Crystal  Space group  System  Functional  Bulk modulus B [GPa]
monoclinic La2Si2P5H  P21  -  DFT-r2SCAN  66
orthorhombic BaAuAl2  Cmcm  -  DFT-r2SCAN  54
triclinic CsGaUO2(PO4)2  P-1  -  DFT-r2SCAN  32
SrMg5P4  P-3m1  -  SevenNet-0+D3(BJ) (machine-learned potential)  64
Zn4CoO5  P3m1  -  r²SCAN+U  149
La2Mg4NiRu  Amm2  -  DFT-r2SCAN  52
tetragonal AgZn2GaO4  I-42m  -  DFT-r2SCAN  136
Ba3Hf2O5S2  I4/mmm  -  DFT-r2SCAN  98
hexagonal Y3PtIn5  P-62m  -  DFT-r2SCAN  78
monoclinic Ba5SrO6  C2/m  -  DFT-r2SCAN  78
MgTi2Ir3  P4/mmm  -  DFT-r2SCAN  185
tetragonal CaScPt2Al  I-4m2  -  DFT-r2SCAN  103
tetragonal YScSe  P4/nmm  on the lattice of YScTe  SG4  39
trigonal RbCr(SO4)2  P-3  -  r²SCAN+U  31
tetragonal RuCo6Ni  P4/mmm  -  DFT-PBEsol  245
orthorhombic cadmium zirconate  Pnma  -  DFT-r2SCAN  182
monoclinic YPd2Zn2  P21/m  -  DFT-r2SCAN  94
Cd2ZnSe3  P3m1  -  DFT-PBEsol  55
orthorhombic SrCaPtAu  Amm2  -  DFT-r2SCAN  55
monoclinic K4Be3O5  C2/c  -  DFT-r2SCAN  52
SrCa2MgTe4  R-3m  -  DFT-r2SCAN  41
BeZnCd2Se4  P-42m  -  PET-OMAD-S+D3(BJ) (machine-learned potential)  64
orthorhombic Mg5SSe4  Immm  -  PET-OMAD-S (machine-learned potential)  65
monoclinic Tl2ZnCl8  C2/m  -  r²SCAN+rVV10  18
cubic YTc2  Fd-3m  -  DFT-r2SCAN  176
tetragonal LaMnRhSi2  I-4m2  -  DFT-r2SCAN  118
monoclinic Bi2MgO4  C2/m  -  DFT-r2SCAN  59
CaC8O4F4·4H2O  P21/m  -  r²SCAN+rVV10  35
monoclinic Ba2VCl6  P21/c  -  DFT-r2SCAN  25
orthorhombic Zr4RuCu  Cmmm  -  DFT-HSE06  133
monoclinic HgIn2Se2Te2  C2  -  DFT-PBEsol  28
tetragonal ZrAl2Ga  P4/mmm  -  DFT-PBEsol  106